Calculated properties

monoclinic TiPd₂Au₄ in No. 12 by r2SCAN meta-GGA => conventional cell volume (14 atoms) 228.9 Å³
rhombohedral KLaO₂ in No. 166 by TPSS => conventional cell volume (hexagonal axes) 226.3 Å³, number of formula units Z 3
zinc-blende germanium carbide in No. 216 by GFN1-xTB (tight binding) => conventional cell volume (8 atoms) 99.36 Å³
rhombohedral GeSb₂Se₄ in No. 160 by rev-vdW-DF2 => conventional cell volume (hexagonal axes, Z = 3) 545.4 Å³
rhombohedral MgSn₃S₄ in No. 166 by SevenNet-l3i5 (machine-learned potential) => conventional cell volume (hexagonal axes, 24 atoms) 555.3 Å³
monoclinic CrCoP₂ in No. 11 by r2SCAN meta-GGA => conventional cell volume 103.4 Å³, number of formula units Z 2, volume per atom 12.93 Å³
orthorhombic Rb₂PdTe₂ in No. 71 by r2SCAN meta-GGA => conventional cell volume 356.2 Å³, number of formula units Z 2
trigonal Zn₆S₃Te₂Se in No. 157 by revPBE+D3 => conventional cell volume 270.6 Å³, number of formula units Z 1
trigonal Tl₂As₂TiS₆ in No. 147 by DFT (PBE) => conventional cell volume 280.1 Å³, number of formula units Z 1, volume per atom 25.46 Å³
hexagonal ScHf₅Zr₃ in No. 193 by r2SCAN meta-GGA => conventional cell volume (Z = 2) 403.6 Å³
Pb2ZrSnO6 in Pmm2 by SevenNet-l3i5+D3(BJ) (machine-learned potential) => conventional cell volume (10 atoms) 144.7 Å³, volume per atom 14.47 Å³
V6AlSb in Pm-3 by PET-OMAD-S (machine-learned potential) => conventional cell volume (Z = 1) 111.8 Å³